Computed values

Compound & Space group & Theory & Remark & Result \\
\hline
L12 IrMn3 & Pm-3m & rev-vdW-DF2 & - & unit cell volume (4 atoms) 48.80 Å³ \\
monoclinic TaSrBaN3 & C2/c & r2SCAN & - & unit cell volume (24 atoms) 421.2 Å³; volume per atom 17.55 Å³ \\
Ga2SSe & P-6m2 & PET-OMAD-S+D3(BJ) (machine-learned potential) & - & unit cell volume 171.6 Å³; number of atoms in the cell 8 \\
triclinic C8H6IN & P-1 & PET-OMAD-S+D3(BJ) (machine-learned potential) & - & unit cell volume 356.2 Å³; number of atoms in the cell 32; volume per atom 11.13 Å³ \\
tetragonal ZnLa2BaO5 & I4/mcm & HSEsol & - & unit cell volume 534.2 Å³; number of formula units Z 4; volume per atom 14.84 Å³ \\
Li2TlLuO4 & I-4m2 & r2SCAN & - & unit cell volume 188.0 Å³; number of atoms in the cell 16 \\
orthorhombic HfInCuO4 & Imma & LDA & doubtful: a reported test of magnetic order or of stability may not show what is said of it & unit cell volume (Z = 4) 326.6 Å³ \\
cubic Sn & Ia-3 & r2SCAN & - & unit cell volume 514.5 Å³; number of atoms in the cell 16; volume per atom 32.16 Å³ \\
monoclinic Pb2CdMgO4 & Pm & PBE & - & unit cell volume 157.4 Å³; number of formula units Z 1 \\
hexagonal MgO & P6_3mc & rigid-ion Morse (force field) & - & unit cell volume (20 atoms) 242.5 Å³; volume per atom 12.12 Å³ \\
tetragonal Nb6Ta & I4/mmm & r2SCAN & - & unit cell volume 252.3 Å³; number of atoms in the cell 14; volume per atom 18.02 Å³ \\
tetragonal AuCu3KTe2 & P4/nmm & r2SCAN & - & unit cell volume 315.3 Å³; number of formula units Z 2; volume per atom 22.52 Å³ \\